Calculated properties

AgNCO in P-1 / r²SCAN+D3(BJ) / ΔE vs. Cmcm order 16.20 meV atom⁻¹